With HSE, we obtain for Mg5Sn12GeO30 in Amm2 a density of 5.53 g/cm³. Calculations on Pd3Cu2Ga4 in C2/m with r²SCAN yield a unscreened plasma energy of free electrons of 5.77 eV, a least unscreened plasma energy over polarisations of 5.05 eV, a lowest plasmon of 14.75 eV, a plasmonic quality −ε1/ε2 at 633 nm of 0.83, a sunlight absorbed by an opaque piece of 31 % and a daylight through a 10 nm film of 33 %. With r2SCAN, harmonic, we obtain for Ba3Al2ThO8 in P2_1 a lowest optical phonon at Γ (negative if imaginary) by r2SCAN of 56 cm⁻¹, a highest phonon at Γ without the LO shift by r2SCAN of 797 cm⁻¹, a lowest phonon among the waves that double the cell (negative if imaginary) by r2SCAN of 34 cm⁻¹, a most imaginary phonon (negative, or 0 if there is none) by r2SCAN of 0 cm⁻¹, a top of the phonon spectrum by r2SCAN of 817 cm⁻¹ and a mean phonon frequency by r2SCAN of 320 cm⁻¹. With PET-MAD-S 1.6+D3(BJ) (machine-learned potential), we obtain for Cd2PAt in I-42d a shear modulus (Hill average) of 10.29 GPa, a Young's modulus (Hill average) of 28.16 GPa, an elastic constant C11 of 42.62 GPa, an elastic constant C12 of 30.80 GPa, an elastic constant C13 of 31.94 GPa and an elastic constant C33 of 48.69 GPa.